- monoclinic NaAg2TiF7 [Cm, monoclinic]: TASK (remark: doubtful) hole eff. mass (directional harmonic avg.) 6.480 mₑ
- PdCu6Zn2 [C2/m]: r2SCAN meta-GGA elastic constant C46 1.5 GPa
- monoclinic Sr2ZnAl2 [C2/m, monoclinic]: r2SCAN meta-GGA E_form -0.2 eV per atom
- monoclinic Sr2AgAuO4 [C2/m, monoclinic], +1% biaxial strain in the (100) plane: DFT-LDA lowest optical-branch frequency at the BZ center (negative for an imaginary mode) 64.27 1/cm
- Cs3TlIn2O6 [C2/m]: r2SCAN meta-GGA density 7.378 g/cm^3, avg. NN distance rNN 2.440 Å, unit cell dimension a 5.998 Å, unit cell dimension b 10.39 Å, lattice parameter c 6.997 Å, β (conventional cell) 106.6 °
- triclinic RuW2Se4 [P-1, triclinic]: r2SCAN meta-GGA avg. Bader charge (Ru) 0.18 e, avg. Bader charge (W) 1.09 e, avg. Bader charge (Se) -0.59 e
- monoclinic Cd2ZnTe3 [Cc, monoclinic], N-for-Te substitution, site 4a at 0.12 0.43 0.36: HSE06 hybrid DFT E(0/-1) - E_VBM 0.05 eV, E_CBM - E(0/-1) 1.71 eV
- rhombohedral ScSb3SeTe5 [R3m, rhombohedral]: r2SCAN+D3(BJ) lowest optical-branch frequency at the BZ center (negative for an imaginary mode) 17.65 1/cm
- SrEr2Se4 [P2/m]: r2SCAN+rVV10 cell volume per atom 29 Å^3/atom
- tetragonal Ag5Sb4 [I4/mmm, tetragonal]: r2SCAN meta-GGA dNN(Ag–Sb) 2.84 Å
- Ba2PdGe3 [Fmmm]: r2SCAN meta-GGA Re εr at 633 nm wavelength 4.1, imaginary part of the dielectric function at 633 nm 8.9
- monoclinic Nb2VC2(201) slab [C2/m, monoclinic]: r2SCAN meta-GGA specific surface energy 2.4 J m⁻²